Calculated properties

| crystal | symmetry | functional | remark | net moment [μB/formula unit] |
|---|---|---|---|---|
| Ag5Ga6O12 | P-3m1 | r2SCAN meta-GGA | - | 0.00 |
| Rb3Np2S7 | No. 65 | r2SCAN+rVV10 | - | 0.00 |
| Rb4Pu3SnTe8 | No. 166 | r2SCAN+rVV10 | - | 14.04 |
| YBr3 | R-3 | r2SCAN+D4 | - | 0.00 |
| A15 Nb3Pb | Pm-3n | r2SCAN meta-GGA | - | 0.3 |
| Sn3WO6 | No. 15 | HSE06 hybrid DFT | - | 0.00 |
| BaSrCo2O6 | No. 187 | r2SCAN meta-GGA | - | 2.0 |
| Fe4Ge | No. 87 | r2SCAN meta-GGA | - | 10.29 |
| beta-NaFeO2-type cadmium germanium nitride | - | r2SCAN+D4 | - | 0.00 |
| Sr2Bi3O6 | No. 38 | HSE06 hybrid DFT | - | 0.00 |
| Hf2Zr3C3 | P63/mmc | r2SCAN meta-GGA | - | 0.00 |
| KNiO2 | No. 14 | r2SCAN+U | the magnetic order is undecided | 0.00 |
| Ag2(BF4)F2 | No. 26 | r2SCAN meta-GGA | the magnetic order is undecided | 1.00 |
| AuBe5-type ZrNi5 | - | r2SCAN meta-GGA | - | 1.57 |
| dimanganese nitride | No. 136 | GGA-PBEsol | other calculations of this phase find no net moment | 3.41 |
| FeZrF7 | P-1 | r2SCAN+U+rVV10 | - | 0.00 |
| Al2HfO5 | No. 63 | r2SCAN meta-GGA | - | 0.00 |
| La2MnRh2 | No. 71 | r2SCAN meta-GGA | - | 0.00 |
| Gd2NbO5 | No. 99 | r2SCAN meta-GGA | - | 0.00 |
| SrCu2SiSe4 | No. 152 | r2SCAN+rVV10 | - | 0.00 |
| LaZn5 | No. 191 | r2SCAN meta-GGA | - | 0.00 |
| Al2TeO6 | P-31m | r2SCAN meta-GGA | - | 0.00 |
| Cs2(N3)Br | P4/mmm | r2SCAN+rVV10 | - | 0.00 |
| UON | Pnma | r2SCAN meta-GGA | - | 1.00 |